Computed values

| compound | symmetry | method | result |
|---|---|---|---|
| CuAu$_5$ intermetallic | Cmmm, #65 | r2SCAN meta-GGA | bulk resistivity times mean free path along the axis where the product is largest 10.1 ×10⁻¹⁶ Ω m² |
| AgGa$_3$Al intermetallic | Pmma, #51 | r2SCAN meta-GGA | bulk resistivity times mean free path along the axis where the product is largest 16.3 ×10⁻¹⁶ Ω m² |
| Y$_6$CO$_2$N$_3$ | C2/m, #12 | r2SCAN meta-GGA | bulk resistivity times mean free path along the axis where the product is largest 29.9 ×10⁻¹⁶ Ω m² |
| Ti$_3$WNi$_2$ intermetallic | P4/mmm, #123 | r2SCAN meta-GGA | bulk resistivity times mean free path along the axis where the product is largest 15.1 ×10⁻¹⁶ Ω m² |
| Y$_2$PdCuGa$_4$ intermetallic | Amm2, #38 | r2SCAN meta-GGA | bulk resistivity times mean free path along the axis where the product is largest 34.0 ×10⁻¹⁶ Ω m² |
| TiRh$_3$ intermetallic | P6$_3$/mmc, #194 | r2SCAN meta-GGA | bulk resistivity times mean free path along the axis where the product is largest 9.86 ×10⁻¹⁶ Ω m² |
| NiRh$_3$Ir$_{12}$ intermetallic | P4/mmm, #123 | r2SCAN meta-GGA | bulk resistivity times mean free path along the axis where the product is largest 7.34 ×10⁻¹⁶ Ω m²; transport spin polarisation -21 % |
| Eu$_5$Si$_3$O$_{12}$F | P$\bar{1}$, #2 | r2SCAN meta-GGA | bulk resistivity times mean free path along the axis where the product is largest 286 ×10⁻¹⁶ Ω m²; transport spin polarisation 100 % |
| Hf$_4$SnPN$_2$ | P$\bar{6}$m2, #187 | r2SCAN meta-GGA | bulk resistivity times mean free path along the axis where the product is largest 41.4 ×10⁻¹⁶ Ω m² |
| MnPt4Al3 | R-3m | r2SCAN meta-GGA | bulk resistivity times mean free path along the axis where the product is largest 18.4 ×10⁻¹⁶ Ω m²; transport spin polarisation 17 % |
| La$_6$Ag$_5$ intermetallic | Immm, #71 | r2SCAN meta-GGA | bulk resistivity times mean free path along the axis where the product is largest 23.8 ×10⁻¹⁶ Ω m² |
| NaSr$_2$ intermetallic | I4/mmm, #139 | r2SCAN meta-GGA | bulk resistivity times mean free path along the axis where the product is largest 22.8 ×10⁻¹⁶ Ω m² |
| Er$_2$FeC$_4$ (erbium iron carbide) | Ibam, #72 | r2SCAN meta-GGA | bulk resistivity times mean free path along the axis where the product is largest 906 ×10⁻¹⁶ Ω m² |
| Au(SeH)Se | C2/m, #12 | r2SCAN+rVV10 | bulk resistivity times mean free path along the axis where the product is largest 923 ×10⁻¹⁶ Ω m² |
| ZrPdPtZn | I-4m2 | r2SCAN meta-GGA | bulk resistivity times mean free path along the axis where the product is largest 65.2 ×10⁻¹⁶ Ω m² |
| LaMg$_2$Zn$_2$Sn$_2$ intermetallic | R$\bar{3}$m, #166 | r2SCAN meta-GGA | bulk resistivity times mean free path along the axis where the product is largest 47.9 ×10⁻¹⁶ Ω m² |
| Zr$_3$RhPt$_2$Zn$_3$ intermetallic | P$\bar{6}$2m, #189 | r2SCAN meta-GGA | bulk resistivity times mean free path along the axis where the product is largest 19.0 ×10⁻¹⁶ Ω m² |
| Mn$_3$CoRu$_2$As$_3$ (manganese cobalt ruthenium arsenide) | Amm2, #38 | r2SCAN meta-GGA | bulk resistivity times mean free path along the axis where the product is largest 37.6 ×10⁻¹⁶ Ω m²; transport spin polarisation -35 % |
| Hf$_4$SiTe$_5$ | C2/m, #12 | r2SCAN+rVV10 | bulk resistivity times mean free path along the axis where the product is largest 77.5 ×10⁻¹⁶ Ω m² |
| ordered Mg$_{0.5}$Zn$_{0.5}$Pd | P4/mmm, #123 | r2SCAN meta-GGA | bulk resistivity times mean free path along the axis where the product is largest 14.2 ×10⁻¹⁶ Ω m² |
| Pd$_2$Pt$_4$Ag intermetallic | C2/m, #12 | r2SCAN meta-GGA | bulk resistivity times mean free path along the axis where the product is largest 13.8 ×10⁻¹⁶ Ω m² |
| MnCrVSe$_4$ (manganese chromium vanadium selenide) | Cm, #8 | r2SCAN meta-GGA | bulk resistivity times mean free path along the axis where the product is largest 198 ×10⁻¹⁶ Ω m²; transport spin polarisation 100 % |
| Ba$_2$Au$_5$Ga$_5$ intermetallic | Amm2, #38 | r2SCAN meta-GGA | bulk resistivity times mean free path along the axis where the product is largest 39.2 ×10⁻¹⁶ Ω m² |
| Ti$_6$NbCo$_5$ intermetallic | Immm, #71 | r2SCAN meta-GGA | bulk resistivity times mean free path along the axis where the product is largest 22.2 ×10⁻¹⁶ Ω m²; transport spin polarisation 18 % |
| Rh2ZnGa2 | P4/mbm | r2SCAN meta-GGA | bulk resistivity times mean free path along the axis where the product is largest 17.2 ×10⁻¹⁶ Ω m² |
| Mg5Pd2Sn2 | Cmce | r2SCAN meta-GGA | bulk resistivity times mean free path along the axis where the product is largest 24.7 ×10⁻¹⁶ Ω m² |
| SrZrRh | P4/nmm | r2SCAN meta-GGA | bulk resistivity times mean free path along the axis where the product is largest 107 ×10⁻¹⁶ Ω m² |
| Ca$_2$Ni$_3$CuSn$_4$ intermetallic | P$\bar{4}$m2, #115 | r2SCAN meta-GGA | bulk resistivity times mean free path along the axis where the product is largest 23.3 ×10⁻¹⁶ Ω m² |
| SrHfAs$_2$ (strontium hafnium arsenide) | R$\bar{3}$m, #166 | r2SCAN meta-GGA | bulk resistivity times mean free path along the axis where the product is largest 119 ×10⁻¹⁶ Ω m² |
| ZrAl intermetallic | Pbcm, #57 | r2SCAN meta-GGA | bulk resistivity times mean free path along the axis where the product is largest 42.0 ×10⁻¹⁶ Ω m² |
| La$_2$MgRh$_3$Ge$_4$ (lanthanum magnesium rhodium germanide) | P$\bar{4}$m2, #115 | r2SCAN meta-GGA | bulk resistivity times mean free path along the axis where the product is largest 37.6 ×10⁻¹⁶ Ω m² |
| RhZr2Te4 | C2/m | r2SCAN+rVV10 | bulk resistivity times mean free path along the axis where the product is largest 32.0 ×10⁻¹⁶ Ω m² |